Computed values

| Crystal | Symmetry | Functional | Result | measured |
|---|---|---|---|---|
| BaNiF6 (barium hexafluoronickelate(IV)) | R-3m | r²SCAN+U | band-gap shift per unit pressure -4.2 meV/GPa; calculated ∂Eg/∂(ln V) 0.24 eV; calculated volume deformation potential of the minimum direct band gap 0.24 eV; inverse volume compressibility 58.4 GPa | - |
| KH2PO4 | P21/c | DFT (r2SCAN) | band-gap shift per unit pressure 165 meV/GPa; calculated ∂Eg/∂(ln V) -4.19 eV; calculated volume deformation potential of the minimum direct band gap -4.08 eV; inverse volume compressibility 25.4 GPa | KH2PO4 (tetragonal, I-42d): bulk modulus 26.7 GPa (single crystal, 293 K, Reuss value from single-crystal elastic constants) |
| Ag3PO4 | Pmn21 | DFT (r2SCAN) | band-gap shift per unit pressure 26.4 meV/GPa; calculated ∂Eg/∂(ln V) -1.70 eV; calculated volume deformation potential of the minimum direct band gap -0.92 eV; inverse volume compressibility 64.5 GPa | - |
| Na6VH8 | Fm-3m | DFT (r2SCAN) | band-gap shift per unit pressure 39.7 meV/GPa; calculated ∂Eg/∂(ln V) -1.08 eV; calculated volume deformation potential of the minimum direct band gap -1.08 eV; volume scaling exponent of the magnetic moment 0.02; inverse volume compressibility 27.2 GPa | - |
| NaCe3GeS7 | P6_3 | DFT (r2SCAN) | band-gap shift per unit pressure -18.2 meV/GPa; calculated ∂Eg/∂(ln V) 1.15 eV; calculated volume deformation potential of the minimum direct band gap 1.16 eV; volume scaling exponent of the magnetic moment 0.10; inverse volume compressibility 63.2 GPa | - |
| Mn3Nb6O11 | P-3m1 | r²SCAN+U | band-gap shift per unit pressure -6.9 meV/GPa; calculated ∂Eg/∂(ln V) 1.35 eV; calculated volume deformation potential of the minimum direct band gap 0.55 eV; volume scaling exponent of the magnetic moment 0.13; inverse volume compressibility 195 GPa | - |
| NiGa2SnO6 | R3 | r²SCAN+U | band-gap shift per unit pressure 26.2 meV/GPa; calculated ∂Eg/∂(ln V) -5.33 eV; calculated volume deformation potential of the minimum direct band gap -5.34 eV; volume scaling exponent of the magnetic moment -0.01; inverse volume compressibility 203 GPa | - |
| ThCr2Si2-type RbCo2Se2 | - | DFT (r2SCAN) | band-gap shift per unit pressure -12.3 meV/GPa; calculated ∂Eg/∂(ln V) 0.49 eV; calculated volume deformation potential of the minimum direct band gap 0.34 eV; volume scaling exponent of the magnetic moment 0.25; inverse volume compressibility 39.9 GPa | - |